HSE06 run on cubic Ba2FePbO6 (barium iron lead oxide) (space group Fm-3m, no. 225) (remark: not the ground state) finished: magnetic moment = 4.00 μB per formula unit
r2SCAN+rVV10 run on monoclinic K2Zn3GeP4 (space group Cm, no. 8) finished: total spin moment = 0.00 μB per formula unit
r2SCAN run on BaGe2 (space group Pnma) finished: total magnetic moment = 0.00 μB/formula unit
HSE06 run on tetragonal Ba2MgH2O2 (space group I4/mmm, no. 139) finished: magnetic moment = 0.00 μB per formula unit
HSE06+D3(BJ) run on rhombohedral GdInN2 (gadolinium indium nitride) (space group R-3m, no. 166) (remark: another spin order may be lower) finished: magnetic moment per formula unit = 7.0 μB
r2SCAN run on CrFeCoAl (space group P4/nmm) finished: total magnetic moment per formula unit = 1.07 μB
MS1 run on cubic Ni7Ge (nickel germanide) (space group Fm-3m, no. 225) finished: magnetic moment = 3.85 μB/formula unit
r2SCAN run on orthorhombic GdY2Mg3HgAl2 (space group Amm2, no. 38) finished: magnetic moment = 0.00 μB per formula unit
r2SCAN run on tetragonal Ni12Al4C (nickel aluminum carbide) (space group P4/mmm, no. 123) finished: magnetic moment = 2.02 μB per formula unit
r2SCAN run on tetragonal intermetallic Rh2CrIn (space group I4/mmm, no. 139) finished: total magnetic moment per formula unit = 0.00 μB
PBEsol run on rhombohedral Bi3MnFeSb3O14 (space group R-3m, no. 166) (remark: not the ground state) finished: total spin moment = 9.00 μB/formula unit
r2SCAN run on cubic intermetallic Ac2CuGa (space group Fm-3m, no. 225) finished: total spin moment per formula unit = 0.00 μB
r2SCAN+rVV10 run on La4AsO4I (space group P4/mmm) finished: net moment = 0.00 μB/formula unit
r2SCAN+rVV10 run on monoclinic BiGeO4 (space group P2/c, no. 13) finished: magnetic moment per formula unit = 0.00 μB
PBE+U run on β-BaV2P4O14 finished: net moment per formula unit = 4.0 μB
HSE06 run on rutile-type CrO2 finished: total magnetic moment per formula unit = 2.00 μB
r2SCAN+D4 run on (PCl4)(SeCl5) (space group P4/nmm) finished: total spin moment per formula unit = 0.00 μB
PBE+U run on orthorhombic In2MnO5 (indium manganese oxide) (space group Cmc21, no. 36) (remark: another spin order may be lower) finished: magnetic moment per formula unit = 3.00 μB
r2SCAN run on trigonal NiGe4 (nickel germanide) (space group P-3m1, no. 164) finished: magnetic moment = 0.00 μB/formula unit
r2SCAN run on Ba3Al2Si2 (space group Immm) finished: net magnetic moment = 0.00 μB/formula unit
r2SCAN run on tetragonal Y4Al2O (yttrium aluminum oxide) (space group I4/mmm, no. 139) finished: total magnetic moment = 0.00 μB per formula unit
PBEsol run on trigonal intermetallic Pt7Rh3 (space group P3m1, no. 156) (remark: doubtful) finished: magnetic moment = 0.49 μB/formula unit
r2SCAN run on cubic Zn4Be3Ge3O13 (space group P-43n, no. 218) finished: total spin moment per formula unit = 0.00 μB
rSCAN run on rhombohedral Cu2MgMn3O8 (copper magnesium manganese oxide) (space group R-3m, no. 166) finished: magnetic moment = 9.00 μB/formula unit
PBE run on KGdGeSe4 (space group P21) finished: total magnetic moment per formula unit = 0.00 μB
r2SCAN run on Ba2MnO3 (space group Pnma) finished: magnetic moment = 0.00 μB/formula unit
RPBE run on Pd2HfIn (space group Fm-3m) finished: magnetic moment = 0.00 μB/formula unit
HSE06 run on trigonal RbLuW2O8 (rubidium lutetium tungsten oxide) (space group P-3m1, no. 164) finished: net magnetic moment = 0.00 μB/formula unit
PBEsol run on Mg2NdSi2 (space group P4/mmm) (remark: other calculations of this phase find no net moment) finished: total magnetic moment = 3.42 μB per formula unit
HSE06 run on rhombohedral intermetallic Ca2Co3Au (space group R-3m, no. 166) (remark: another spin order may be lower) finished: net moment = 4.35 μB/formula unit
r2SCAN run on tetragonal intermetallic Ti2TaCo (space group P4/mmm, no. 123) finished: magnetic moment = 0.77 μB/formula unit
r2SCAN run on monoclinic Hf8C2N3 (space group C2/m, no. 12) finished: total magnetic moment = 0.00 μB/formula unit